Task: estimate the r²SCAN+rVV10 result for ScBiTl2S4 (P2/m).
Answer: electron mass (along [101]) 0.20 m_e, electron mass (along b) 0.21 m_e and electron mass (at 8° from [10−1]) 0.77 m_e

Task: estimate the r²SCAN+rVV10 result for BaTlBr3 (Cmcm).
Answer: electron mass (along a) 0.53 m_e, electron mass (along c) 0.64 m_e and electron mass (along b) 0.67 m_e

Q: What does r2SCAN give for PbBa2F8 (Cm)?
A: The electron mass (at 4° from c) is 0.77 m_e, the electron mass (at 4° from the normal to the bc plane) is 1.2 m_e and the electron mass (along b) is 2.1 m_e.

Q: What does r²SCAN+U give for CaFe4P4O16 (P-1)?
A: The electron mass (at 6° from a) is 18 m_e.

Q: What does r²SCAN+U give for NaMnAsO7C (P21)?
A: The electron mass (along b) is 0.69 m_e, the electron mass (at 6° from a) is 37 m_e and the electron mass (at 6° from the normal to the ab plane) is 49 m_e.

Q: What does r²SCAN+rVV10 give for C20H20Br4I2N4 (P-1)?
A: The electron mass (along b) is 1.1 m_e, the electron mass (normal to the bc plane) is 4.7 m_e and the electron mass (at 11° from c) is 36 m_e.

Task: estimate the r²SCAN+U+rVV10 result for C2H7FeO8P (P21/c).
Answer: electron mass (at 5° from the normal to the bc plane) 8.7 m_e and electron mass (at 5° from c) 35 m_e

Task: estimate the r2SCAN result for KZrF5 (P-1).
Answer: electron mass (along [01−1]) 6.0 m_e

Task: estimate the r2SCAN result for TaAlCa2O6 (P4mm).
Answer: electron mass (in the ab plane) 1.7 m_e and electron mass (along c) 0.49 m_e

Task: estimate the r2SCAN result for AgTlSeO4 (I-4).
Answer: electron mass (in the ab plane) 3.7 m_e and electron mass (along c) 1.3 m_e

Q: What does r2SCAN give for Al12Bi2Sr6O27 (R3)?
A: The electron mass (in the ab plane) is 2.9 m_e and the electron mass (along c) is 0.91 m_e.

Q: What does r2SCAN give for KP2TeO8 (P-3)?
A: The electron mass (in the ab plane) is 2.1 m_e and the electron mass (along c) is 3.6 m_e.

Q: What does r2SCAN give for CuGa2O10Se3 (Pmna)?
A: The electron mass (along a) is 5.9 m_e.

Task: estimate the r²SCAN+rVV10 result for C8H4N2O2 (P21/c).
Answer: electron mass (along b) 6.1 m_e, electron mass (at 6° from the normal to the bc plane) 11 m_e and electron mass (at 6° from c) 33 m_e

Task: estimate the r²SCAN+rVV10 result for Ga2PbBr8 (C2/m).
Answer: electron mass (at 3° from the normal to the bc plane) 0.51 m_e, electron mass (along b) 0.78 m_e and electron mass (at 3° from c) 2.3 m_e

Q: What does r2SCAN give for Ti2YKO6 (C2/c)?
A: The electron mass (at 3° from c) is 3.0 m_e, the electron mass (along b) is 8.2 m_e and the electron mass (at 3° from the normal to the bc plane) is 17 m_e.

Q: What does r²SCAN+rVV10 give for B2BrCl5 (Pm)?
A: The electron mass (along [101]) is 1.9 m_e, the electron mass (along [10−1]) is 2.1 m_e and the electron mass (along b) is 6.4 m_e.

Q: What does r²SCAN+U give for Ni5O6 (C2/m)?
A: The electron mass (at 32° from the normal to the ab plane) is 0.67 m_e, the electron mass (along b) is 2.1 m_e and the electron mass (at 32° from a) is 5.4 m_e.

Task: estimate the r²SCAN+rVV10 result for C5H3Br2N (Pnma).
Answer: electron mass (along a) 2.4 m_e, electron mass (along b) 3.1 m_e and electron mass (along c) 21 m_e

Q: What does r²SCAN+rVV10 give for C20H36BrCuN4 (I-4m2)?
A: The electron mass (in the ab plane) is 9.0 m_e and the electron mass (along c) is 3.6 m_e.

Task: estimate the r²SCAN+rVV10 result for Ca3GeCl8 (R-3m).
Answer: electron mass (in the ab plane) 0.82 m_e and electron mass (along c) 4.2 m_e

Q: What does r²SCAN+rVV10 give for AcLa2Tl3Te6 (C2/m)?
A: The electron mass (at 2° from a) is 0.53 m_e, the electron mass (along b) is 0.60 m_e and the electron mass (at 2° from the normal to the ab plane) is 1.5 m_e.

Task: estimate the r2SCAN result for OsYBaO6 (P312).
Answer: electron mass (in the ab plane) 3.8 m_e and electron mass (along c) 3.3 m_e

Q: What does r²SCAN+rVV10 give for C15H14N2 (Fdd2)?
A: The electron mass (along a) is 12 m_e, the electron mass (along c) is 15 m_e and the electron mass (along b) is 21 m_e.